First-principles data

According to the RPA on a reaction (on r²SCAN's orbitals), RbK3Na2Al2H12 [P-4m2, #115] (reaction: release_H2) has an energy cost of H2 loss within the random-phase approximation (RPA) of 1.11 eV per molecule.